Calculated properties

Crystal & Symmetry & Functional & Shortest distance from H to its first shell of neighbours [Å] & Longest distance from H to its first shell of neighbours [Å] \\
\hline
KCuH2 & C2/m, #12 & DFT (PBEsol) & 1.696 & 1.698 \\